Within r²SCAN, K2SnO2 [P212121] is found to have a conventional cell volume of 435.0 Å³, a number of atoms in the cell of 20 and a volume per atom of 21.75 Å³.

Within GGA-PBEsol, PtNi3Si4 [No. 6] is found to have a unit cell volume of 100.8 Å³ and a number of formula units Z of 1.

Within r2SCAN+rVV10, BaSe2S [No. 113] is found to have a volume of the conventional unit cell (Z = 2) of 219.2 Å³.

Within r2SCAN+rVV10, Rh4Cu3Ge2 [No. 164] is found to have a unit cell volume of 116.0 Å³ and a number of formula units Z of 1.